Computed values

We ran DFT (r2SCAN) on BaZnSi3O8 (space group P-1) and found that its energy separation ΔE to the next valence band is 0.00 eV.
We ran DFT (r2SCAN) on AgZnAlF6 (space group P-31c) and found that its shortest Al–F bond length is 1.81 Å, its shortest Zn–F bond length is 2.03 Å and its shortest Ag–F bond length is 2.47 Å.